{"compound": "CuAgBi", "space_group": "P63mc, No. 186", "method": "WC", "remark": "doubtful: it includes the strain energy of another functional's geometry", "formation energy per atom [eV/atom]": 0.23}
{"compound": "Zn2Ge2As3P", "space_group": "C2", "system": "Al on Ge's site, in the growth that favours it most", "method": "r²SCAN with HSE06 band edges", "defect formation energy at mid-gap [eV]": -0.09}